r2SCAN+rVV10 run on amorphous Si81Al12Zr7 oxynitride with 66% N (remark: a learned potential made the glass; this method failed its lab check; its conductivities tend to be low) finished: Allen-Feldman thermal conductivity (600 K) = 1.46 W/(m K)
r2SCAN+rVV10 run on amorphous In51Sn49 oxide (remark: a learned potential made the glass; this method failed its lab check; its conductivities tend to be low) finished: Allen-Feldman thermal conductivity (100 K) = 0.441 W/(m K), Allen-Feldman thermal conductivity (150 K) = 0.585 W/(m K), Allen-Feldman thermal conductivity (200 K) = 0.686 W/(m K), Allen-Feldman thermal conductivity (250 K) = 0.756 W/(m K), Allen-Feldman thermal conductivity (400 K) = 0.865 W/(m K), Allen-Feldman thermal conductivity (500 K) = 0.897 W/(m K)
r2SCAN+rVV10 run on glassy Sb21Se79 (at.%) (remark: this method failed its lab check; its conductivities tend to be low) finished: Allen-Feldman thermal conductivity (600 K) = 0.145 W/(m K)
r2SCAN+rVV10 run on glassy HfO2–SrO (58 mol% HfO2, 42 mol% SrO) (remark: a learned potential made the glass; this method failed its lab check; its conductivities tend to be low) finished: Allen-Feldman thermal conductivity (600 K) = 0.754 W/(m K)